First-principles data

When Cr₃Ni₁₂In (P4/mmm, #123) is calculated with r²SCAN, the plasma frequency is 2.78 eV, the rms Fermi velocity is 1.87 ×10⁵ m/s, the resistivity times mean free path is 14.5 ×10⁻¹⁶ Ω m², the lowest plasma frequency is 2.17 eV, the highest plasma frequency is 3.04 eV and the resistivity times mean free path along best axis is 11.8 ×10⁻¹⁶ Ω m².